Simulation summary

With r2SCAN+rVV10, we obtain for rhombohedral Y₈Sn₃BiTe₄ in #166 an interband part of Im ε(ω) at a photon energy of 3 eV of 9.1 and an interband part of Im ε(ω) at a photon energy of 5 eV of 8.5.
Calculations on a Se vacancy defect (v_{Se}) in tetragonal Cd₂OSe in #122 (Δμ at the growth limit of lowest defect ΔHf) with r2SCAN with HSE06 band edges (remark: further charges may be stable) yield a ΔEf(q = +2) with the Fermi energy at the VBM of -1.51 eV, a ΔEf(q = +1) with the Fermi energy at the VBM of -0.71 eV and a ΔEf(q = 0) with the Fermi energy at the VBM of 0.12 eV.
When Sr2MnUO6 (P21/c) is measured, the density is 6.6 g/cm³ (distorted perovskite, from lattice constant, X-ray). Calculations on double perovskite Sr₂MnUO₆ with r2SCAN+U yield a distance to the convex hull of 14 meV per atom and a mass per unit volume of 6.57 g/cm^3.
Calculations on monoclinic Sc₄TeSe in #11 with DFT-r2SCAN yield a nearest-neighbour Sc–Se distance of 2.65 Å and a nearest-neighbour Sc–Te distance of 2.92 Å.